Computed values

monoclinic Eu$_{2}$GeOsO$_{8}$ (No. 5); r2SCAN; relative change in magnetic moment per unit volumetric strain, (dM/M)/(dV/V): 0.01
tetragonal GaIrMg$_{2}$Sr (No. 123); r2SCAN; relative change in magnetic moment per unit volumetric strain, (dM/M)/(dV/V): -0.12; bulk modulus B: 62.6 GPa